According to hybrid DFT (HSE06), a neutral Si vacancy in Ge5Si2C (Cmm2) (32-atom cell, from the pure elements) (remark: doubtful: it includes the strain energy of another functional's geometry) has an E_f of 2.21 eV.